Calculated properties

1. TlLaInCuCl$_6$ [R3, rhombohedral]: DFT-PBEsol unit cell volume (hexagonal axes) 844.8 Å³, number of formula units Z 3
2. HgSbO$_2$ [R$\bar{3}$m, rhombohedral]: DFT-PBE (remark: doubtful) unit cell volume (hexagonal axes) 271.3 Å³, number of formula units Z 3